{"formula": "tetragonal zirconium(IV) oxide", "xc": "r2SCAN", "cell volume (Z = 2) [Å³]": 67.80}
{"formula": "Mg2Rh3Si", "sg": "Cmmm", "xc": "PET-OMAD-S (machine-learned potential)", "cell volume V [Å³]": 328.6, "number of formula units Z": 4}
{"formula": "Mg4Fe3O7", "sg": "R3, rhombohedral", "xc": "r²SCAN+rVV10", "volume of the unit cell (hexagonal axes, Z = 3) [Å³]": 394.4, "volume per atom [Å³]": 9.390}
{"formula": "BaSrIr2Rh4In8", "sg": "P2/m, monoclinic", "xc": "r2SCAN", "cell volume [Å³]": 354.0, "number of formula units Z": 1, "volume per atom [Å³]": 22.12}
{"formula": "K2CdThTeS3", "sg": "Pm, monoclinic", "xc": "r2SCAN", "unit cell volume [Å³]": 237.3, "number of formula units Z": 1}
{"formula": "Nb3V3Al2", "sg": "I4mm, tetragonal", "xc": "PET-OMat-S (machine-learned potential)", "volume of the unit cell [Å³]": 254.9, "number of atoms in the cell": 16, "volume per atom [Å³]": 15.93}
{"formula": "Li3Mg2In3", "sg": "P-4m2, tetragonal", "xc": "r2SCAN", "unit cell volume (8 atoms) [Å³]": 163.4}
{"formula": "PbCd2Te3", "sg": "P3m1, trigonal", "xc": "r2SCAN", "unit cell volume [Å³]": 467.6, "number of formula units Z": 2}
{"formula": "In3VO7", "sg": "Cmcm, orthorhombic", "xc": "r2SCAN", "volume of the unit cell [Å³]": 526.7, "number of formula units Z": 4, "volume per atom [Å³]": 11.97}
{"formula": "ZrRuFeSn", "sg": "F-43m, cubic", "xc": "PBEsol", "unit cell volume (Z = 4) [Å³]": 249.1}
{"formula": "KBiW2O8", "sg": "C2/c", "xc": "r2SCAN", "unit cell volume (Z = 4) [Å³]": 661.9}
{"formula": "Pt3AuB", "sg": "R-3m, rhombohedral", "xc": "r2SCAN", "cell volume (hexagonal axes) [Å³]": 436.5, "number of formula units Z": 6}
{"formula": "Ti2Fe2RhPtGa2", "sg": "P-4m2", "xc": "r2SCAN", "unit cell volume [Å³]": 109.0, "number of formula units Z": 1}
{"formula": "Y2CrPt3Si4", "sg": "P-4m2, tetragonal", "xc": "r2SCAN", "unit cell volume (10 atoms) [Å³]": 170.6}
{"formula": "GaY2BN4", "sg": "Pm, monoclinic", "xc": "SevenNet-0 (machine-learned potential)", "unit cell volume (Z = 1) [Å³]": 97.76}
{"formula": "Hf4AuGeC2", "sg": "P-6m2, hexagonal", "xc": "PBEsol", "unit cell volume [Å³]": 126.1, "number of atoms in the cell": 8}
{"formula": "sodalite-type magnesium monoxide", "xc": "SevenNet-l3i5 (machine-learned potential)", "conventional cell volume (Z = 6) [Å³]": 179.6}
{"formula": "CaMgAsCl", "sg": "R-3m, rhombohedral", "xc": "SCAN+rVV10", "unit-cell volume (hexagonal axes, 24 atoms) [Å³]": 582.7, "volume per atom [Å³]": 24.28}
{"formula": "CeLi2In", "sg": "P4/mmm, tetragonal", "xc": "r2SCAN", "volume of the unit cell [Å³]": 84.12, "number of formula units Z": 1}
{"formula": "La4Zr4Bi3Pb", "sg": "I4mm, tetragonal", "xc": "r2SCAN", "conventional cell volume (Z = 2) [Å³]": 712.4}
{"formula": "BaSrMgTeO6", "sg": "F-43m, cubic", "xc": "r2SCAN", "unit cell volume [Å³]": 516.8, "number of formula units Z": 4}
{"formula": "Pd4CuGaAs", "sg": "P4/mmm, tetragonal", "xc": "r²SCAN+SOC", "unit cell volume (7 atoms) [Å³]": 105.3}
{"formula": "In2SnPb", "sg": "I-4m2, tetragonal", "xc": "r2SCAN", "volume of the unit cell (8 atoms) [Å³]": 224.4}
{"formula": "Ag2GaBS4", "sg": "I-4", "xc": "PET-OMAD-S (machine-learned potential)", "unit-cell volume (Z = 2) [Å³]": 292.1, "volume per atom [Å³]": 18.26}
{"formula": "Sn3GeO5", "sg": "P21, monoclinic", "xc": "HSEsol", "unit cell volume (Z = 2) [Å³]": 286.6}
{"formula": "calcium magnesium silicide", "sg": "Pnma, orthorhombic", "xc": "r2SCAN", "volume of the conventional unit cell [Å³]": 273.6, "number of atoms in the cell": 12, "volume per atom [Å³]": 22.80}
{"formula": "lithium hexafluoroarsenate(V)", "sg": "Fm-3m, cubic", "xc": "r²SCAN+D3(BJ)-ATM", "volume of the unit cell [Å³]": 416.9, "number of formula units Z": 4}
{"formula": "stannic selenide", "sg": "P21, monoclinic", "xc": "r2SCAN", "unit cell volume [Å³]": 406.5, "number of formula units Z": 4, "volume per atom [Å³]": 33.88}
{"formula": "CuRhTe4", "sg": "P21/c", "xc": "r2SCAN", "conventional cell volume (12 atoms) [Å³]": 283.6}
{"formula": "PdFe", "sg": "P-6m2", "xc": "EAM (force field)", "conventional cell volume [Å³]": 26.62, "number of atoms in the cell": 2}
{"formula": "Be3ZnO4", "sg": "I-42m, tetragonal", "xc": "r2SCAN", "unit cell volume [Å³]": 127.5, "number of formula units Z": 2}
{"formula": "18R-zinc monosulfide", "xc": "SevenNet-l3i5+D3(BJ) (machine-learned potential)", "cell volume (hexagonal axes, 36 atoms) [Å³]": 702.2}